Calculated properties

With HSE06 with spin–orbit coupling, we obtain for holes in MgZnSe2 (Pna21) an absolute Seebeck coefficient S(T = 600 K) at doping level N = 1e+18 cm⁻³ of 637 μV K⁻¹, an absolute Seebeck coefficient S(T = 600 K) at doping level N = 1e+19 cm⁻³ of 439 μV K⁻¹, an absolute Seebeck coefficient S(T = 600 K) at doping level N = 1e+20 cm⁻³ of 246 μV K⁻¹ and an absolute Seebeck coefficient S(T = 600 K) at doping level N = 1e+21 cm⁻³ of 89 μV K⁻¹.